Simulation summary

Compound	Space group	Functional	Remark	Result
La4N2Te2S	C2/m	r²SCAN+rVV10	without LO-TO splitting	ω_max(Γ) 545 cm⁻¹
Sr3Ag7Ge4	C2/m	DFT-r2SCAN	-	nearest-neighbour bond length d(Ag–Ge) 2.64 Å; nearest-neighbour bond length d(Sr–Ge) 3.21 Å